First-principles data

HfBiSe in C2/m, #12
functional: r2SCAN+rVV10
distance to the convex hull: 82 meV atom⁻¹
energy of cohesion: 4.81 eV/atom
D(E_F): 0.26 per eV per atom
unrenormalised electronic heat capacity coefficient: 1.83 mJ/(mol K²)
mass per unit volume: 9.98 g/cm^3
formation enthalpy with spin-orbit coupling: -0.826 eV/atom